- ZrTi2Fe2Cu [I4mm]: DFT (PBEsol) cell volume V 333.8 Å³, number of formula units Z 4, volume per atom 13.91 Å³
- rhombohedral DyScTe₂ [R-3m]: DFT (PBEsol) cell volume V (hexagonal axes, Z = 3) 320.0 Å³
- hexagonal AlS [P6₃mc]: PBE+D3(BJ) cell volume V 342.6 Å³, number of atoms in the cell 16, volume per atom 21.41 Å³
- triclinic GaTeF₇ [P1]: r2SCAN+rVV10 cell volume V (Z = 1) 117.0 Å³, volume per atom 13.00 Å³
- cubic Pt₂Sc₂O₇ [Fd-3m]: r2SCAN meta-GGA cell volume V 958.3 Å³, number of formula units Z 8, volume per atom 10.89 Å³
- rhombohedral ordered GaP₀.₄As₀.₆ [R3m]: SevenNet-l3i5 (machine-learned potential) cell volume V (hexagonal axes) 673.5 Å³, number of atoms in the cell 30
- monoclinic LiAlSiS₄ [Pc]: r2SCAN+rVV10 cell volume V (Z = 2) 290.9 Å³
- tetragonal Na₂MgSnSe₄ [I-4]: MACE-MPA-0 (machine-learned potential) (remark: doubtful: it relaxed to a cell whose proportions differ from the given one's by over 8%) cell volume V (16 atoms) 490.3 Å³
- hexagonal Ba₂PbBr₃I₃ [P-62m]: HSE06 hybrid DFT cell volume V (9 atoms) 322.2 Å³, volume per atom 35.80 Å³
- monoclinic C₃H₅AuClN [P2₁/m]: rVV10 cell volume V 266.9 Å³, number of atoms in the cell 22
- rhombohedral ordered Al₀.₅Ga₀.₅N [R3m]: PET-OMat-S (machine-learned potential) cell volume V (hexagonal axes) 134.3 Å³, number of atoms in the cell 12
- orthorhombic Ru₄SiGe [Pmn2₁]: r2SCAN meta-GGA cell volume V 160.4 Å³, number of formula units Z 2
- monoclinic Ca₂InMoO₆ [P2₁/c]: r2SCAN+U cell volume V (20 atoms) 247.4 Å³, volume per atom 12.37 Å³
- trigonal Zr₆N₆Te₂S [P-31m]: HISS cell volume V (15 atoms) 237.3 Å³, volume per atom 15.82 Å³
- trigonal InWO [P-3]: r2SCAN+rVV10 cell volume V 1194 Å³, number of formula units Z 24
- SnSi6C2Ge5 [R3m]: PET-OMAD-S (machine-learned potential) cell volume V (hexagonal axes) 784.8 Å³, number of formula units Z 3, volume per atom 18.69 Å³
- monoclinic ScInAlN₃ [C2/m]: PET-OMat-S (machine-learned potential) cell volume V (24 atoms) 267.8 Å³, volume per atom 11.16 Å³
- KCaP [P-62m]: r2SCAN meta-GGA cell volume V 251.6 Å³, number of atoms in the cell 9
- rhombohedral AgNiAsBr [R3m]: PET-OMat-S (machine-learned potential) cell volume V (hexagonal axes) 241.9 Å³, number of formula units Z 3
- monoclinic MgRhGa₂ [P2₁/c]: r2SCAN meta-GGA cell volume V 259.4 Å³, number of formula units Z 4, volume per atom 16.21 Å³
- LuAgF4 [R-3m]: optB88-vdW cell volume V (hexagonal axes, 18 atoms) 254.8 Å³
- triclinic Ti₄Ta₄CrMo [P-1]: MACE-MPA-0 (machine-learned potential) cell volume V 167.4 Å³, number of formula units Z 1
- tetragonal Nb₄CN₂ [I4/mmm]: DFT (PBEsol) cell volume V (14 atoms) 165.9 Å³
- tetragonal Sr₂Zn₄Ga₃Sn [P-4m2]: PET-OMat-S (machine-learned potential) cell volume V 219.9 Å³, number of atoms in the cell 10